SrMo2O2(P2O7)2 (P2_1/c); r2SCAN+U; stiffness coefficient c44: 29.7 GPa; stiffness coefficient c55: 44.9 GPa; stiffness coefficient c66: 48.5 GPa; stiffness coefficient c15: -14.1 GPa; stiffness coefficient c25: 0.6 GPa; stiffness coefficient c35: -24.3 GPa
HgCoC4N4Se4 (I-4), -1.6% (001) biaxial strain; HSE06 hybrid DFT (remark: doubtful: the k-points may have missed a band edge, or a crossing of bands); calculated E_gap: 3.24 eV
Ba2Pd2Cu (Immm); r2SCAN meta-GGA (remark: metallic, and in good metals electrons carry most of the heat); ratio of bulk modulus to shear modulus: 2.73; longitudinal sound velocity v_L: 3.17 km s⁻¹; shear sound velocity: 1.57 km s⁻¹; Debye velocity: 1.76 km s⁻¹; Debye temp.: 178 K; lower limit of lattice thermal conductivity: 0.40 W/(m K)
intermetallic Ti3PtBe8 (R3m); r2SCAN meta-GGA; mean Ti Bader volume: 10.7 Å3; mean Pt Bader volume: 27.2 Å3; mean Be Bader volume: 7.9 Å3
Ti4MoC4N (P6_3/mmc); r2SCAN meta-GGA; heat of formation: -1.05 eV atom⁻¹
Rb2AgInF6 (rubidium silver indium fluoride) (Fm-3m); r2SCAN meta-GGA; energy above the hull (EAH): 0.0 meV atom⁻¹; cohesive energy of the solid: 3.82 eV atom⁻¹; mass density: 4.75 g/cm³
Na2CeUCl8 (P2/m); r2SCAN+U shifted to the HSE06 gap; n(589 nm) at 39° from the a axis: 1.66; 589 nm refractive index for polarization 41° off the c-axis: 1.71; n_b(589 nm): 1.74
Rb3Nd2HoTe6 (rubidium neodymium holmium telluride) (C2/m); r2SCAN+rVV10 shifted to the HSE06 gap (remark: 4f levels left out); calculated absorption onset relative to the band gap: 0.80 eV; energy at which direct absorption first reaches 10 per micrometre: 2.83 eV; α_dir(589 nm): 0.00 per μm; ideal solar conversion efficiency of a 0.5 micron thick PV cell without phonon-assisted absorption: 5.7 %
Sr2AgCu2V3O12 (I4_1/a); r2SCAN+U; spin-spiral stabilization energy relative to the most stable collinear configuration: 0.0 meV per magnetic atom; spin-spiral rotation angle per unit length: 0 ° per nm; departure from collinearity between the closest mutually rotated neighbouring moments in the spiral: 0.00 degrees
intermetallic Ba3Pt2Zn9 (Immm); r2SCAN meta-GGA; barium 5d density of states at the Fermi energy per eV per barium atom: 0.82; platinum 5d density of states at the Fermi energy per eV per platinum atom: 0.21; zinc 3d density of states at the Fermi energy per eV per zinc atom: 0.008
TiW3N4 (titanium tungsten nitride) (Pm-3m); r2SCAN meta-GGA; mass density: 13.64 g/cm³; cohesive energy of the solid: 6.28 eV atom⁻¹; total DOS at the Fermi energy: 0.58 per eV per atom
K7AsS2 (P6_3/mmc); HSE06+D3; calculated direct band gap: 1.34 eV; calculated energy gap including spin-orbit interaction: 1.05 eV; mass density: 2.07 g/cm³; formation energy with respect to competing phases: 37 meV atom⁻¹
Sr2Bi2S7 (Imma); r2SCAN meta-GGA; volume: 26.5 Å³/atom
CePdSi (P63/mmc); r2SCAN meta-GGA; heat of formation: -0.92 eV atom⁻¹
BaGa2Te4 (barium gallium telluride) (P4/nbm); r2SCAN+rVV10; phonon cutoff frequency: 237 cm^-1; highest LO phonon frequency at Γ: 237 cm^-1; average phonon frequency: 113 cm^-1; Debye temperature Θ_D based on the mean phonon frequency ⟨ω⟩: 217 K; largest phonon band gap: 27 cm^-1; zero-point energy: 21.0 meV atom⁻¹
La2Zn3Ge6 (lanthanum zinc germanide) (Cmcm); r2SCAN meta-GGA; absorptive part of the interband relative permittivity at 3 eV: 24; absorptive part of the interband relative permittivity at 5 eV: 9.3
U2N2Po (I4/mmm); r2SCAN meta-GGA; modulus of the U atomic spin moment with SO coupling: 1.49 μB; total spin moment (SOC included): 3.78 μB per formula unit
KCoTaSe3 (P21/m); r2SCAN meta-GGA; volume: 23.0 Å³/atom
MnTiVSe2S2 (Cm); r2SCAN + SOC; magnetic anisotropy energy density: 0.31 MJ/m³; E_MAE: 0.13 meV per magnetic atom
zinc-blende ZnSe (F-43m), H(i); r2SCAN meta-GGA; metastable (1+/0) defect level above the top of the valence band: 1.77 eV; metastable (0/1-) defect level above the top of the valence band: 0.84 eV
Sc9Sn3C2 (P-3m1); r2SCAN meta-GGA; total spin moment (SOC included): 3.27 μB per formula unit
CoU2F10·8H2O (P2_1/c); HSE06 hybrid DFT; calculated E_gap: 3.52 eV
Ca2LaMg3 (P4/mmm); r2SCAN meta-GGA; heat of formation: -0.09 eV atom⁻¹
Cd2SnSiAs4 (I-4), Si vacancy, in the growth that favours it most; r2SCAN+rVV10 with HSE06 band edges; defect formation energy at mid-gap: 1.34 eV
Cs2TeI6 (Fm-3m), Nb(Te), chemical potentials set by the host's decomposition products; r2SCAN+rVV10 with HSE06 band edges; defect formation energy at the valence band maximum (q = +1): -0.66 eV; defect formation energy at the valence band maximum (q = 0): 0.14 eV; defect formation energy at the valence band maximum (q = -1): 1.92 eV
largely disordered LuTi/amorphous ZrO2 gate stack, interfacial oxygen 4.5 nm⁻²; r2SCAN meta-GGA (remark: a learned potential made the glass; this method failed its lab check); gate electrode EWF: 3.431 eV
intermetallic YAgIn2 (041) surface (Cmcm); r2SCAN meta-GGA; surface energy γ: 0.88 J m-2
Mg2Cd3S2Se3 (Cm), (010) surface, 4.2 Å film; DFT (PBEsol); surface ionization potential (IP): 6.10 eV
ordered MgTe0.5Se0.5 (P3m1), Vac(Mg), site at 0 0 0, multiplicity 1, Wyckoff letter a; HSE06 hybrid DFT; (1-/2-) defect level above the top of the valence band: 0.95 eV; (1-/2-) defect level below the bottom of the conduction band: 1.71 eV
ZnGeO3(0001) deposited on MgAl2C2(0001); r2SCAN+rVV10 with HSE06 band edges; E_v(ZnGeO3) - E_v(MgAl2C2): -3.51 eV; E_c(ZnGeO3) - E_c(MgAl2C2): -1.57 eV
ordered Sn0.375Si0.125Ge0.5 (Cm), pressurized to 2 GPa; DFT (PBEsol); lowest optical phonon frequency at Γ (imaginary shown as negative): 24.02 cm^-1
CoNiAs4 (P2/m); r2SCAN meta-GGA; stiffness coefficient c44: 67.5 GPa; stiffness coefficient c55: 123 GPa; stiffness coefficient c66: 120 GPa; stiffness coefficient c15: 1.8 GPa; stiffness coefficient c25: 3.2 GPa; stiffness coefficient c35: -1.8 GPa